Computed values

crystal, symmetry, system, method, remark, Seebeck coefficient at 600 K (doping 1e+18 per cm³) [μV/K], Seebeck coefficient at 600 K (doping 1e+19 per cm³) [μV/K], Seebeck coefficient at 600 K (doping 1e+20 per cm³) [μV/K]
Sr3SnSe4, Pmm2, mobile holes (h⁺), r²SCAN+SOC, "The undoped crystal's own electrons and holes change the coefficient by 10 μV/K or more up to 10¹⁸ per cm³ at 900 K, and the second set's often at heavier doping and lower temperature too. Those values hang on the gap, and on giving electrons and holes the same relaxation time. r2SCAN usually makes a gap too narrow. HSE06 gives these bands a gap of 0.98 eV", 489, 294, 124